First-principles data

Q: What does r2SCAN give for Ni₈Cu [I4/mmm]?
A: The E_above_hull is 30 meV per atom, the cohesive energy per atom is 4.54 eV/atom, the electronic density of states at the Fermi level N(EF) is 1.31 per eV per atom, the bare electronic specific heat coefficient γ is 27.90 mJ/(mol K²) and the D_calc is 9.28 g/cm^3.

Task: estimate the r2SCAN result for Ru2RhPt [P4mm].
Answer: E_above_hull 26 meV per atom, cohesive energy per atom 5.93 eV/atom, electronic density of states at the Fermi level N(EF) 1.07 per eV per atom, bare electronic specific heat coefficient γ 10.04 mJ/(mol K²), D_calc 14.84 g/cm^3 and formation energy with SOC -0.003 eV/atom

Q: What does r2SCAN give for Sr₂PdZn₅ [Cmcm]?
A: The E_above_hull is 50 meV per atom, the cohesive energy per atom is 2.21 eV/atom, the electronic density of states at the Fermi level N(EF) is 0.47 per eV per atom, the bare electronic specific heat coefficient γ is 8.96 mJ/(mol K²) and the D_calc is 5.98 g/cm^3.

Task: estimate the r2SCAN result for L21 Co₂HfSi.
Answer: E_above_hull 70 meV per atom, cohesive energy per atom 5.69 eV/atom, electronic density of states at the Fermi level N(EF) 0.17 per eV per atom, bare electronic specific heat coefficient γ 1.64 mJ/(mol K²), D_calc 10.39 g/cm^3 and formation energy with SOC -0.573 eV/atom

Task: estimate the r2SCAN result for RuSn₄ [I4/mmm].
Answer: E_above_hull 81 meV per atom, cohesive energy per atom 3.90 eV/atom, electronic density of states at the Fermi level N(EF) 0.44 per eV per atom, bare electronic specific heat coefficient γ 5.20 mJ/(mol K²), D_calc 7.93 g/cm^3 and formation energy with SOC -0.027 eV/atom

Q: What does r2SCAN give for Fe2Pd5Au2 [C2/m]?
A: The E_above_hull is 44 meV per atom, the cohesive energy per atom is 4.19 eV/atom, the electronic density of states at the Fermi level N(EF) is 0.57 per eV per atom, the bare electronic specific heat coefficient γ is 12.06 mJ/(mol K²), the D_calc is 12.74 g/cm^3 and the formation energy with SOC is -0.119 eV/atom.

Task: estimate the r²SCAN+rVV10 result for GeSb [P3̄m1].
Answer: E_above_hull 95 meV per atom, cohesive energy per atom 3.33 eV/atom, electronic density of states at the Fermi level N(EF) 0.13 per eV per atom, bare electronic specific heat coefficient γ 0.62 mJ/(mol K²), D_calc 5.82 g/cm^3 and formation energy with SOC 0.097 eV/atom

Task: estimate the r2SCAN result for Sc3WC3 [Cmcm].
Answer: E_above_hull 52 meV per atom, cohesive energy per atom 6.67 eV/atom, electronic density of states at the Fermi level N(EF) 0.56 per eV per atom, bare electronic specific heat coefficient γ 9.17 mJ/(mol K²), D_calc 5.97 g/cm^3 and formation energy with SOC -0.533 eV/atom

Task: estimate the r2SCAN result for Cu₅SnGe [P4/mmm].
Answer: E_above_hull 81 meV per atom, cohesive energy per atom 3.72 eV/atom, electronic density of states at the Fermi level N(EF) 0.28 per eV per atom, bare electronic specific heat coefficient γ 4.55 mJ/(mol K²), D_calc 8.41 g/cm^3 and formation energy with SOC 0.082 eV/atom

Q: What does r2SCAN give for BaGaSi [P6₃/mmc]?
A: The E_above_hull is 0.0 meV per atom, the cohesive energy per atom is 3.74 eV/atom, the electronic density of states at the Fermi level N(EF) is 0.40 per eV per atom, the bare electronic specific heat coefficient γ is 2.85 mJ/(mol K²) and the D_calc is 4.87 g/cm^3.

Task: estimate the r2SCAN result for NpPuS₃ [Pnma].
Answer: E_above_hull 0.0 meV per atom, cohesive energy per atom 5.47 eV/atom, electronic density of states at the Fermi level N(EF) 0.06 per eV per atom, bare electronic specific heat coefficient γ 0.70 mJ/(mol K²), D_calc 8.33 g/cm^3 and formation energy with SOC -2.121 eV/atom

Task: estimate the r2SCAN result for Ca2Cu3ZnAl4 [P-4m2].
Answer: E_above_hull 67 meV per atom, cohesive energy per atom 3.45 eV/atom, electronic density of states at the Fermi level N(EF) 0.41 per eV per atom, bare electronic specific heat coefficient γ 9.7 mJ/(mol K²) and D_calc 4.08 g/cm^3

Q: What does r2SCAN give for TiNbSb [Pnma]?
A: The E_above_hull is 69 meV per atom, the cohesive energy per atom is 4.96 eV/atom, the electronic density of states at the Fermi level N(EF) is 0.54 per eV per atom, the bare electronic specific heat coefficient γ is 3.81 mJ/(mol K²), the D_calc is 7.55 g/cm^3 and the formation energy with SOC is -0.410 eV/atom.

Q: What does r2SCAN give for La₂Rh₃Ir₂B₄ [Fmmm]?
A: The E_above_hull is 2 meV per atom, the cohesive energy per atom is 6.54 eV/atom, the electronic density of states at the Fermi level N(EF) is 0.34 per eV per atom, the bare electronic specific heat coefficient γ is 8.9 mJ/(mol K²), the D_calc is 10.65 g/cm^3 and the formation energy with SOC is -0.790 eV/atom.

Task: estimate the r2SCAN result for Y₃Al₄Ge₂ [P6̄2m].
Answer: E_above_hull 38 meV per atom, cohesive energy per atom 4.47 eV/atom, electronic density of states at the Fermi level N(EF) 0.43 per eV per atom, bare electronic specific heat coefficient γ 9.09 mJ/(mol K²) and D_calc 4.73 g/cm^3

Task: estimate the r2SCAN result for SrY₄S₆ [Cmcm].
Answer: E_above_hull 21 meV per atom, cohesive energy per atom 5.65 eV/atom, electronic density of states at the Fermi level N(EF) 0.29 per eV per atom, bare electronic specific heat coefficient γ 7.6 mJ/(mol K²) and D_calc 4.10 g/cm^3

Q: What does r2SCAN give for Ca₃LaZn₈ [P3m1]?
A: The E_above_hull is 37 meV per atom, the cohesive energy per atom is 2.13 eV/atom, the electronic density of states at the Fermi level N(EF) is 0.42 per eV per atom, the bare electronic specific heat coefficient γ is 11.9 mJ/(mol K²) and the D_calc is 5.44 g/cm^3.

Task: estimate the r2SCAN result for BaCuF₆ [R3̄m].
Answer: E_above_hull 11 meV per atom, cohesive energy per atom 3.86 eV/atom, electronic density of states at the Fermi level N(EF) 0.56 per eV per atom, bare electronic specific heat coefficient γ 10.56 mJ/(mol K²) and D_calc 4.78 g/cm^3

Task: estimate the r²SCAN+rVV10 result for La₆BiSb₂As₃ [C2/m].
Answer: E_above_hull 19 meV per atom, cohesive energy per atom 5.18 eV/atom, electronic density of states at the Fermi level N(EF) 0.07 per eV per atom, bare electronic specific heat coefficient γ 1.9 mJ/(mol K²), D_calc 6.48 g/cm^3 and formation energy with SOC -1.626 eV/atom

Q: What does r2SCAN give for Hf₄InSn [Cmmm]?
A: The E_above_hull is 44 meV per atom, the cohesive energy per atom is 5.45 eV/atom, the electronic density of states at the Fermi level N(EF) is 0.40 per eV per atom, the bare electronic specific heat coefficient γ is 5.64 mJ/(mol K²), the D_calc is 12.07 g/cm^3 and the formation energy with SOC is -0.267 eV/atom.

Task: estimate the r2SCAN result for PdAg₄Au₄ [I4/mmm].
Answer: E_above_hull 5 meV per atom, cohesive energy per atom 3.35 eV/atom, electronic density of states at the Fermi level N(EF) 0.24 per eV per atom, bare electronic specific heat coefficient γ 5.13 mJ/(mol K²), D_calc 14.35 g/cm^3 and formation energy with SOC -0.094 eV/atom

Task: estimate the r²SCAN+rVV10 result for Y8GeAs3Te4 [R-3m].
Answer: E_above_hull 3 meV per atom, cohesive energy per atom 5.33 eV/atom, electronic density of states at the Fermi level N(EF) 0.34 per eV per atom, bare electronic specific heat coefficient γ 13.0 mJ/(mol K²), D_calc 5.88 g/cm^3 and formation energy with SOC -1.697 eV/atom

Q: What does r2SCAN give for Sc₄AuZnGa₂ [R3̄m]?
A: The E_above_hull is 22 meV per atom, the cohesive energy per atom is 3.99 eV/atom, the electronic density of states at the Fermi level N(EF) is 0.59 per eV per atom, the bare electronic specific heat coefficient γ is 11.04 mJ/(mol K²), the D_calc is 6.40 g/cm^3 and the formation energy with SOC is -0.662 eV/atom.

Task: estimate the r2SCAN result for HfIrAl [Pnma].
Answer: E_above_hull 0.0 meV per atom, cohesive energy per atom 6.71 eV/atom, electronic density of states at the Fermi level N(EF) 0.44 per eV per atom, bare electronic specific heat coefficient γ 3.12 mJ/(mol K²), D_calc 12.93 g/cm^3 and formation energy with SOC -1.019 eV/atom

Q: What does r2SCAN give for BaMg₂In [Cmcm]?
A: The E_above_hull is 58 meV per atom, the cohesive energy per atom is 2.24 eV/atom, the electronic density of states at the Fermi level N(EF) is 0.65 per eV per atom, the bare electronic specific heat coefficient γ is 6.12 mJ/(mol K²) and the D_calc is 3.87 g/cm^3.

Q: What does r2SCAN give for Ti₂NiPdCu₂Ga₂ [P4̄m2]?
A: The E_above_hull is 16 meV per atom, the cohesive energy per atom is 4.40 eV/atom, the electronic density of states at the Fermi level N(EF) is 0.40 per eV per atom, the bare electronic specific heat coefficient γ is 7.52 mJ/(mol K²) and the D_calc is 8.13 g/cm^3.

Q: What does r2SCAN give for Sc₆AgAl₂ [P4₂/mnm]?
A: The E_above_hull is 72 meV per atom, the cohesive energy per atom is 4.05 eV/atom, the electronic density of states at the Fermi level N(EF) is 0.87 per eV per atom, the bare electronic specific heat coefficient γ is 18.45 mJ/(mol K²) and the D_calc is 3.69 g/cm^3.

Task: estimate the r2SCAN result for Ti4GeAs7 [Pm].
Answer: E_above_hull 49 meV per atom, cohesive energy per atom 4.23 eV/atom, electronic density of states at the Fermi level N(EF) 0.25 per eV per atom, bare electronic specific heat coefficient γ 7.0 mJ/(mol K²) and D_calc 6.51 g/cm^3

Q: What does r2SCAN give for Ta3AlB8 [P6/mmm]?
A: The E_above_hull is 87 meV per atom, the cohesive energy per atom is 6.94 eV/atom, the electronic density of states at the Fermi level N(EF) is 0.23 per eV per atom, the bare electronic specific heat coefficient γ is 6.6 mJ/(mol K²), the D_calc is 10.09 g/cm^3 and the formation energy with SOC is -0.519 eV/atom.

Q: What does r2SCAN give for Ca3Rh2 [R-3]?
A: The E_above_hull is 63 meV per atom, the cohesive energy per atom is 3.73 eV/atom, the electronic density of states at the Fermi level N(EF) is 0.51 per eV per atom, the bare electronic specific heat coefficient γ is 6.00 mJ/(mol K²) and the D_calc is 4.48 g/cm^3.

Task: estimate the r2SCAN result for Rh₃PtGa₄ [I4/mmm].
Answer: E_above_hull 75 meV per atom, cohesive energy per atom 4.82 eV/atom, electronic density of states at the Fermi level N(EF) 0.55 per eV per atom, bare electronic specific heat coefficient γ 10.40 mJ/(mol K²), D_calc 11.71 g/cm^3 and formation energy with SOC -0.637 eV/atom

Task: estimate the r2SCAN result for BaPdSi₄ [C2/m].
Answer: E_above_hull 95 meV per atom, cohesive energy per atom 4.48 eV/atom, electronic density of states at the Fermi level N(EF) 0.15 per eV per atom, bare electronic specific heat coefficient γ 2.16 mJ/(mol K²) and D_calc 4.81 g/cm^3